First-principles data

ordered AlSe0.5S0.5, neutral sulfur monovacancy in a sheet, 36-site supercell, all Δμ = 0 relative to the elemental phases by PET-OMat-S+D3(BJ) (machine-learned potential) -> ΔE_f 3.87 eV